First-principles data

EV93 gives tetragonal Sr2MgZnN (P4/mmm) a density of states within about 0.4 eV of the Fermi energy of 0.689 states/eV per atom. DFT-HSE06 predicts that tetragonal MnGaSn (I4mm) has a density of states within about 0.4 eV of the Fermi energy of 0.389 states/eV per atom and a largest atomic spin magnetic moment of 4.438 μ_B. TASK predicts that tetragonal FeNi4 (I4/m) has a density of states within about 0.4 eV of the Fermi energy of 0.924 states/eV per atom, a spin polarization near EF of -72.57 % and a largest atomic spin magnetic moment of 3.200 μ_B. DFT-r2SCAN gives tetragonal HfW2N (P4/nmm) a density of states within about 0.4 eV of the Fermi energy of 0.446 states/eV per atom. DFT-r2SCAN gives a neutral In vacancy (next to 1 Au, 1 Cu and 6 Sn) in AuCuInSn3 (P3m1) (36-atom cell) a density of states within about 0.4 eV of the Fermi energy of 0.384 states/eV per atom. DFT-r2SCAN predicts that cubic Ti2FeIr (Fm-3m) has a density of states within about 0.4 eV of the Fermi energy of 0.501 states/eV per atom, a spin polarization near EF of 43.68 % and a largest atomic spin magnetic moment of 1.782 μ_B. Experimentally, unstrained URh2Si2 (ThCr2Si2 type, I4/mmm) has an ordered moment of 1.95 μB (for U). PBEsol+SOC predicts that orthorhombic URh2Si2 (Fmmm) (ε_biax = +1.5% in the (110) plane) has a density of states within about 0.4 eV of the Fermi energy of 1.328 states/eV per atom, a largest atomic spin magnetic moment of 1.383 μ_B and a maximum on-site orbital magnetic moment (absolute value) of 2.149 μ_B. DFT-HSE06 predicts that Y substituting for La (next to 2 As, 1 P and 3 Se) in rhombohedral La8As3PSe4 (R-3m) (1 in every 16 substituted) has a density of states within about 0.4 eV of the Fermi energy of 0.336 states/eV per atom. r2SCAN+D3(BJ) gives HfTaPt10 (C2/m) (-2% biaxial strain in the (001) plane) a density of states within about 0.4 eV of the Fermi energy of 0.691 states/eV per atom. r2SCAN+D3(BJ) gives trigonal HfVTe4 (P-3m1) (2/2 superlattice) a density of states within about 0.4 eV of the Fermi energy of 0.525 states/eV per atom, a spin polarization near EF of 56.73 %, an elastic stiffness coefficient c11 of 51.71 GPa, an elastic stiffness coefficient c12 of 49.25 GPa, an elastic stiffness coefficient c13 of 14.35 GPa and an elastic stiffness coefficient c33 of 42.43 GPa. rVV10 gives Cl substituting for Se (site 4 of 8) in triclinic Hf2ZrTiSe8 (P1) (1 in every 16 substituted) (remark: doubtful: it relaxed to a cell whose proportions differ from the given one's by over 8%) a density of states within about 0.4 eV of the Fermi energy of 0.362 states/eV per atom. r2SCAN+D3(BJ) gives WVS4 (Cmm2) a density of states within about 0.4 eV of the Fermi energy of 0.433 states/eV per atom.